AlNbRh₂ (P4/mmm) | r²SCAN | energy released in the reaction with solid sulfur: 2.09 eV per S atom | first-step sulfur uptake by weight of starting material: 4.4 %